First-principles data

Formula  Space group  Method  Result
monoclinic Tc$_{4}$Os$_{3}$Al  C2/m  r2SCAN  unit cell volume 2238 Å³; number of atoms in the cell 160
orthorhombic Sr$_{2}$GaGe  Amm2  SCAN  unit cell volume (Z = 2) 237.3 Å³
cubic TiNb$_{3}$  Fm$\bar{3}$m  TPSS  unit cell volume 281.0 Å³; number of formula units Z 4
tetragonal Na$_{2}$SrCaAs$_{2}$  P4/nmm  r²SCAN+rVV10  unit cell volume (12 atoms) 308.2 Å³; volume per atom 25.68 Å³